compound & symmetry & system & functional & remark & result \\
\hline
tetragonal Rh$_4$SrAs$_3$ & P4/mmm & - & r2SCAN & - & spectral extent of optical hyperbolicity 0.00 eV; average interband dielectric loss factor ε″ over the 800–2500 nm band 27 \\
tusionite (MnSnB$_2$O$_6$) & - & - & r2SCAN+U & - & 15 component of the elastic stiffness tensor in Voigt notation 2.8 GPa \\
tetragonal AlPd$_2$MgSr & I$\bar{4}$m2 & - & r2SCAN & - & average Bader volume of Sr 19.2 Å^3; average Bader volume of Mg 6.6 Å^3; average Bader volume of Pd 33.1 Å^3; average Bader volume of Al 12.9 Å^3 \\
Li4Ca(BO3)2 & Pnnm & Si on B's site & r2SCAN with HSE06 band edges & - & zero-phonon line for hole capture in charge state 0 3.50 eV; structural relaxation energy after a defect of charge 0 captures a hole 1.79 eV; average phonon energy for hole capture in charge state 0 67 meV; Huang–Rhys factor (lower bound) for hole capture in the 0 charge state 26.8; classical barrier for nonradiative hole capture in charge state 0 0.40 eV; vertical emission energy for radiative hole capture by the 0 state 1.70 eV \\
LiCaAlF6 & P-31c & - & r2SCAN & - & (V$_{xx}$ − V$_{yy}$)/V$_{zz}$ at the Al site 0.00; Al quadrupolar coupling magnitude 0.342 MHz; highest Al NQR frequency 0.103 MHz; principal EFG component V$_{zz}$ at the F site 6.04 ×10²¹ V/m²; (V$_{xx}$ − V$_{yy}$)/V$_{zz}$ at the F site 0.45 \\
Co4Ga3Al & P4/mmm & (001) surface, ending in half a plane of Ga over Co, Ga, Co and Al & r2SCAN & - & WF 4.42 eV \\
cubic Ti$_2$CuTe$_4$ & Fd$\bar{3}$m & double counting: fixed, kelvin: 600 & PBEsol+DMFT at 600 K with a fixed double counting & - & relative DMFT spectral weight of the magnetic ions at the poorer gap edge (taken as 0 for no gap or a gap set by a wide band) 0.00 % \\
NiRhGe & Pnma & random-alloy phase & r2SCAN & - & ΔH$_{mix}$ 1.3 meV per atom; alloy interaction parameter 0.008 eV per shared site; ρ$_{calc}$ 10.07 g/cm^3; unit-cell volume increase over the Vegard value 1.4 % \\
PdZn on β-Ga2O3(010) & - & - & r2SCAN & - & specific interfacial energy 1.82 J m⁻² \\
tetragonal Pt$_2$CoHf & I4/mmm & - & PBEsol & - & lattice constant a 3.883 angstrom; c-axis length 7.917 angstrom; ρ$_{calc}$ 17.46 g/cm^3; mean nearest-neighbour distance 2.746 angstrom; minimum interatomic distance 2.746 angstrom \\
Ba2HfZrO6 & Fm-3m & at 600 K & r2SCAN & - & 50% thermal conductivity accumulation frequency 125 cm^-1; 90% thermal conductivity accumulation frequency 310 cm^-1 \\
Lu6WO12 & R-3 & Zr on Lu's site, in the growth that favours it most & r2SCAN with HSE06 band edges & further charges may be stable & defect formation enthalpy with the Fermi energy at midgap -1.05 eV \\
D88 Zr$_5$Si$_3$(0001) surface & - & outermost layer 2 Zr, subsurface Zr$_3$Si$_3$ & r2SCAN & - & WF 2.84 eV \\
Cu3SeF2 & Immm & - & r2SCAN & - & frequency of the lowest Γ-point optical mode (negative values denote imaginary frequencies) -68.27 cm^-1 \\
orthorhombic Cu$_3$Er$_2$RbS$_5$(010) surface & Cmcm & outermost layer RbS$_2$, subsurface 2 Cu, from the bulk band edges & HSE06 & 4f levels left out & surface ionization potential (IP) 4.90 eV \\
monoclinic Ag$_2$Y$_2$TeSe$_3$ & Cm & - & HSE06 & doubtful: it includes the strain energy of another functional's geometry & mixing enthalpy with respect to P$\bar{4}$21m YAgSe$_2$ and P$\bar{4}$21m YAgTe$_2$ 9.041 meV per atom \\